First-principles data

With DFT (r2SCAN), we obtain for Sc2FeC2 (C2/m) a net moment of 0.0 μB/atom.
With DFT (r2SCAN), we obtain for Ba3Bi2(PO4)4 (C2/c) a bulk modulus of 60 GPa.
Calculations on Fe11CoB24 (Cmc2_1) with DFT (r2SCAN) yield an energy of formation of -0.1 eV/atom.
Calculations on SrO4Br2 (Ccce) with HSE06+D3 (remark: without LO-TO splitting) yield a top optical phonon of 787 cm-1.